DFT results

| Formula | Symmetry | Functional | Remark | Result |
|---|---|---|---|---|
| Er6Zn23Ge | Fm-3m | DFT (r2SCAN) | - | mean Bader charge (Er) 1.51 e; mean Bader charge (Zn) -0.31 e; mean Bader charge (Ge) -1.83 e |
| Mo2W2Cr9 | R3m | optB88-vdW | doubtful: it includes the strain energy of another functional's geometry | formation energy 0.10 eV/atom |